According to the free ion's multiplets, O₄PmTa (space group P2₁/c) has a theoretical free-ion effective moment per f ion at room temperature of 2.9 μ_B. At the the free ion's multiplets level, Yb2CH2 (space group P-3m1) shows a theoretical free-ion effective moment per f ion at room temperature of 4.5 μ_B. According to the free ion's multiplets, GdFeSi (space group P4/nmm) has a theoretical free-ion effective moment per f ion at room temperature of 7.9 μ_B. According to the free ion's multiplets, xenotime-type EuO₄P has a theoretical free-ion effective moment per f ion at room temperature of 3.1 μ_B. According to the free ion's multiplets, filled skutterudite Co₄P₁₂Yb has a theoretical free-ion effective moment per f ion at room temperature of 0.00 μ_B. At the the free ion's multiplets level, LiNdPb₆ (space group Fm3̄m) shows a theoretical free-ion effective moment per f ion at room temperature of 3.7 μ_B. At the the free ion's multiplets level, Au₃Ce₃Sb₄ (space group I4̄3d) shows a theoretical free-ion effective moment per f ion at room temperature of 2.6 μ_B.